Simulation summary

[DFT-PBEsol] Sr2InRh3Sn4 in P-4m2, neutral In-on-Sn antisite (site 2 of 3), 30-atom cell, from the pure elements: formation energy = 0.43 eV
[HSE06+BSE] cubic lanthanum indate (remark: doubtful): exciton binding energy (lowest direct state) = 0.456 eV, energy of the first bright exciton = 3.061 eV
[DD-RSH-CAM] Na2PtH6 in Fm-3m, native Pt interstitial: E(-1/0) - E_VBM = 5.31 eV, E_CBM - E(-1/0) = 0.74 eV, E(-2/-1) - E_VBM = 5.77 eV, E_CBM - E(-2/-1) = 0.29 eV
[DFT-r2SCAN] ordered CoAs0.5P0.5 in Pmn21: elastic modulus c44 = 122 GPa, elastic modulus c55 = 94.4 GPa, elastic modulus c66 = 114 GPa
[HSE06+D3(BJ)] Cu2TiTe3 in P21/m, sheet, 2 layers (remark: doubtful): calculated direct gap Eg,dir = 0.422 eV
[DFT-PBEsol] TaCo3B2 in P6/mmm: volume per atom = 9.6 Å³/atom
[DFT-r2SCAN] KH2PO4 (KDP) in Fdd2: shear modulus of elasticity = 17 GPa, E = 42 GPa
[DFT-PBEsol] ordered Ga0.2Al0.8N in I-4: volume per atom = 10.7 Å³/atom